{"compound": "1T-hafnium(IV) sulfide", "system": "Mo_Hf", "method": "HSE06 hybrid DFT", "reorganization energy for hole capture by the q = -1 defect [eV]": 0.36, "average phonon energy for hole capture in charge state -1 [meV]": 33, "lower limit of the Huang-Rhys parameter for hole capture at q = -1": 10.8, "spectral width of the emission at room temperature (h⁺ capture, initial q = -1) [eV]": 0.34}
{"compound": "CaAg2O4", "space_group": "I41/a", "system": "Ca on Ag's site", "method": "r2SCAN with HSE06 band edges", "remark": "further charges may be stable", "reorganization energy for hole capture by the q = -1 defect [eV]": 0.17, "average phonon energy for hole capture in charge state -1 [meV]": 37, "lower limit of the Huang-Rhys parameter for hole capture at q = -1": 4.6}